DFT results

r2SCAN+rVV10 predicts that Ba2YS3 (P-3m1) has a visible light transmittance of a 10 nm film of 95 %, a spectral width of the indefinite-permittivity range of 0.11 eV and an interband ε2 averaged over 800–2500 nm of 7.4.
r2SCAN gives Sr3In2Si2 (Immm) a visible light transmittance of a 10 nm film of 28 %, a spectral width of the indefinite-permittivity range of 0.32 eV and an interband ε2 averaged over 800–2500 nm of 9.4.
r2SCAN+U gives Na5CeO4 (C2/m) a visible light transmittance of a 10 nm film of 84 %, a spectral width of the indefinite-permittivity range of 1.07 eV and an interband ε2 averaged over 800–2500 nm of 1.2.
r2SCAN gives In3GeO6 (Cmc21) a visible light transmittance of a 10 nm film of 96 %, a spectral width of the indefinite-permittivity range of 0.00 eV and an interband ε2 averaged over 800–2500 nm of 1.9.